La₄Mn₅Si₄O₂₂ [No. 12]
functional: r2SCAN+U
elastic constant C11: 174 GPa
elastic constant C12: 103 GPa
elastic constant C13: 105 GPa
elastic constant C22: 267 GPa
elastic constant C23: 88.4 GPa
elastic constant C33: 263 GPa

Y₈Zn₂In [No. 12]
functional: r2SCAN meta-GGA
elastic constant C44: 28.7 GPa
elastic constant C55: 19.4 GPa
elastic constant C66: 33.4 GPa
elastic constant C15: -8.7 GPa
elastic constant C25: 8.7 GPa
elastic constant C35: -3.6 GPa

Zn₂TiF₈ [No. 12]
functional: r2SCAN meta-GGA
elastic constant C11: 148 GPa
elastic constant C12: 36.4 GPa
elastic constant C13: 63.0 GPa
elastic constant C22: 193 GPa
elastic constant C23: 40.6 GPa
elastic constant C33: 122 GPa

Mn₂Pd₈Al [No. 12]
functional: r2SCAN meta-GGA
elastic constant C46: -0.4 GPa

Nd₂TeS₂ [No. 164]
functional: r2SCAN+rVV10
elastic constant C11: 93.2 GPa
elastic constant C12: 57.0 GPa
elastic constant C13: 46.4 GPa
elastic constant C33: 87.4 GPa
elastic constant C44: 37.9 GPa
elastic constant C14: 6.2 GPa

CuGa₄AlTe₈ [No. 111]
functional: r2SCAN+rVV10 and r2SCAN
elastic constant C11: 59.0 GPa
elastic constant C12: 32.8 GPa
elastic constant C13: 27.6 GPa
elastic constant C33: 57.9 GPa
elastic constant C44: 29.2 GPa
elastic constant C66: 34.8 GPa

TaNb6In [Pm-3]
functional: r2SCAN meta-GGA
elastic constant C11: 278 GPa
elastic constant C12: 122 GPa
elastic constant C44: 65.1 GPa

AgCu₃In₄Te₈ [No. 1]
functional: r2SCAN+rVV10
elastic constant C11: 65.9 GPa
elastic constant C12: 42.1 GPa
elastic constant C13: 42.5 GPa
elastic constant C22: 75.1 GPa
elastic constant C23: 32.7 GPa
elastic constant C33: 75.6 GPa

clinopyroxene NaMnGe₂O₆
functional: r2SCAN+U
elastic constant C11: 209 GPa
elastic constant C12: 67.8 GPa
elastic constant C13: 45.1 GPa
elastic constant C22: 168 GPa
elastic constant C23: 50.7 GPa
elastic constant C33: 190 GPa

CaInSn₂Te₄ [No. 10]
functional: r2SCAN+rVV10
elastic constant C44: 31.4 GPa
elastic constant C55: 31.7 GPa
elastic constant C66: 20.5 GPa
elastic constant C15: -11.4 GPa
elastic constant C25: 13.5 GPa
elastic constant C35: 0.8 GPa

Pb₂OClF [No. 67]
functional: r2SCAN meta-GGA
elastic constant C44: 11.1 GPa
elastic constant C55: 10.1 GPa
elastic constant C66: 11.1 GPa

Ca2ScZrO6 [P21/c]
functional: r2SCAN meta-GGA
elastic constant C11: 235 GPa
elastic constant C12: 90.8 GPa
elastic constant C13: 114 GPa
elastic constant C22: 258 GPa
elastic constant C23: 116 GPa
elastic constant C33: 187 GPa

La₂Y₃Ag₃ [No. 71]
functional: r2SCAN meta-GGA
elastic constant C11: 67.1 GPa
elastic constant C12: 34.5 GPa
elastic constant C13: 51.0 GPa
elastic constant C22: 76.3 GPa
elastic constant C23: 37.5 GPa
elastic constant C33: 81.7 GPa

C₁₀H₉Mo₂N₃O₈ [No. 2]
functional: r2SCAN+rVV10
elastic constant C44: 19.5 GPa
elastic constant C55: 10.5 GPa
elastic constant C66: 7.2 GPa
elastic constant C14: 2.6 GPa
elastic constant C15: -3.9 GPa
elastic constant C16: -2.0 GPa

KZn(HPO₄)(H₂PO₄)·H₂O [No. 2]
functional: r2SCAN meta-GGA
elastic constant C44: 13.0 GPa
elastic constant C55: 21.0 GPa
elastic constant C66: 17.5 GPa
elastic constant C14: -2.3 GPa
elastic constant C15: 2.7 GPa
elastic constant C16: -4.2 GPa

Pb₂CoTeO₆ [No. 2]
functional: r2SCAN+U
elastic constant C11: 222 GPa
elastic constant C12: 105 GPa
elastic constant C13: 96.2 GPa
elastic constant C22: 208 GPa
elastic constant C23: 100 GPa
elastic constant C33: 213 GPa

Ag₄Te [No. 87]
functional: r2SCAN meta-GGA
elastic constant C16: 0.0 GPa

HfTi₄Bi [No. 12]
functional: r2SCAN meta-GGA
elastic constant C46: -0.1 GPa

manganese(II) selenate [No. 62]
functional: r2SCAN+U
elastic constant C44: 33.2 GPa
elastic constant C55: 28.8 GPa
elastic constant C66: 37.5 GPa

SrCdB₂O₅ [No. 15]
functional: r2SCAN meta-GGA
elastic constant C11: 158 GPa
elastic constant C12: 76.0 GPa
elastic constant C13: 68.4 GPa
elastic constant C22: 138 GPa
elastic constant C23: 59.1 GPa
elastic constant C33: 149 GPa

SrCaAl₄O₈ [No. 44]
functional: r2SCAN meta-GGA
elastic constant C44: 60.1 GPa
elastic constant C55: 50.4 GPa
elastic constant C66: 43.7 GPa

In11S16 [P-4m2]
functional: r2SCAN meta-GGA
elastic constant C11: 85.3 GPa
elastic constant C12: 30.2 GPa
elastic constant C13: 46.4 GPa
elastic constant C33: 64.5 GPa
elastic constant C44: 28.1 GPa
elastic constant C66: 10.3 GPa

Ca2PdSn3 [Cm]
functional: r2SCAN meta-GGA
elastic constant C46: 0.2 GPa

KNdGeS₄ [No. 4]
functional: r2SCAN+rVV10 and r2SCAN
elastic constant C11: 70.2 GPa
elastic constant C12: 14.7 GPa
elastic constant C13: 14.2 GPa
elastic constant C22: 61.1 GPa
elastic constant C23: 10.2 GPa
elastic constant C33: 40.8 GPa